When GdPb14NaTe24 (P1) is calculated with r²SCANh, the volume of the unit cell is 1394 Å³, the number of formula units Z is 1 and the volume per atom is 34.84 Å³.
When Hg2CdSe3 (C222) is calculated with Stillinger-Weber (force field), the volume of the unit cell (24 atoms) is 671.8 Å³.
When ordered Ga0.5Al1.5Se3 (Cm) is calculated with r²SCAN, the volume of the unit cell is 445.0 Å³ and the number of atoms in the cell is 20.
We ran PET-OMAD-S (machine-learned potential) on Pt4YBa (F-43m) and found that its volume of the unit cell is 465.8 Å³, its number of formula units Z is 4 and its volume per atom is 19.41 Å³.
When cubic strontium difluoride is calculated with r²SCAN+rVV10, the volume of the unit cell is 191.5 Å³ and the number of atoms in the cell is 12.
We ran PET-OMAD-S (machine-learned potential) on NbHfC2 (P4/mmm) and found that its volume of the unit cell is 46.28 Å³ and its number of formula units Z is 1.
When rock-salt CdS (Fm-3m) is calculated with SCAN+rVV10, the volume of the unit cell (Z = 4) is 160.3 Å³ and the volume per atom is 20.03 Å³.
When α-cristobalite SiO2 (P41212) is calculated with PBE, the volume of the unit cell is 183.4 Å³, the number of formula units Z is 4 and the volume per atom is 15.28 Å³.
We ran PBEsol+D3 on Sb2S2Te (R-3m) (remark: doubtful: it relaxed to a cell whose proportions differ from the given one's by over 8%) and found that its volume of the unit cell (hexagonal axes) is 382.5 Å³ and its number of formula units Z is 3.
We ran r²SCAN on AlPd (Pmmn) and found that its volume of the unit cell is 58.91 Å³ and its number of formula units Z is 2.
When InSb (indium(III) antimonide) (P4/mmm) is calculated with r²SCAN, the volume of the unit cell (Z = 2) is 115.6 Å³.
We ran revPBE+D3(BJ) on SnCdRb2IBr5 (Pmmm) and found that its volume of the unit cell (10 atoms) is 376.9 Å³.
When MgNi2Bi (R3m) is calculated with r²SCAN+rVV10, the volume of the unit cell (hexagonal axes) is 430.8 Å³, the number of atoms in the cell is 24 and the volume per atom is 17.95 Å³.
When Cu3Fe4AmO12 (Im-3) is calculated with r²SCAN+U, the volume of the unit cell (Z = 2) is 404.0 Å³.
When BePd3Zr3Sb2 (P3m1) is calculated with r²SCAN, the volume of the unit cell is 184.0 Å³ and the number of formula units Z is 1.
We ran r²SCAN on Mn2AsF (P4/mmm) and found that its volume of the unit cell (4 atoms) is 63.92 Å³.